Pt in place of Ti at the interface of TiSi(111) on Si(001), 1.12×10¹⁴ per cm² by HSE06 hybrid DFT (remark: another sort of site lies lower; a nearly equal site gives another shift; an idealized interface; the same calculation in r2SCAN failed its lab check) => ΔE vs. main interface site (Si site, atomic layer 1 of Si) -0.99 eV, E(Ti site, 2nd TiSi atomic layer) − E(main interface site) 0.00 eV, relative energy (Ti site in bulk-like TiSi vs. main interface site) 1.02 eV
Ga_Ge at the Al(001)/Ge(001) interface, 1.55×10¹⁴ per cm² by r2SCAN meta-GGA (remark: an idealized interface; this method failed its lab check) => site energy w.r.t. the main interface site (substitutional, bulk-like Ge) 0.52 eV, substitutional dopant energy in the sixth germanium atomic layer from the interface, referenced to the primary interface site 0.38 eV, energy at the substitutional site in the third Ge atomic layer relative to the main interface site 0.23 eV, energy difference ΔE (substitutional site in the 2nd Ge atomic plane minus main interfacial site) 0.00 eV, ΔE vs. main interface site (Ge site, atomic layer 1 of Ge) 0.12 eV, site energy w.r.t. the main interface site (substitutional, bulk-like Al) 0.57 eV
Be_Ga or Be_In at the In0.5Ga0.5As/InP(001) interface, 1.43×10¹⁴ per cm² by r2SCAN meta-GGA => relative energy (In site in bulk-like In0.5Ga0.5As vs. main interface site) 0.03 eV, relative energy (Ga site in bulk-like In0.5Ga0.5As vs. main interface site) -0.01 eV
Te in place of Ge or Si at the interface of Ge on Si0.25Ge0.75(001), 1.59×10¹⁴ per cm² by HSE06 hybrid DFT (remark: the alloy is an ordered stand-in) => relative energy (Ge site in bulk-like Si0.25Ge0.75 vs. main interface site) 0.03 eV, energy difference (Si site in the 3rd atomic plane of Si0.25Ge0.75 minus main interface site) -0.01 eV, energy change on moving the impurity from the main interface site to the Ge site in the first atomic layer of Si0.25Ge0.75 0.00 eV, site energy w.r.t. the main interface site (substitutional, bulk-like Ge) 0.04 eV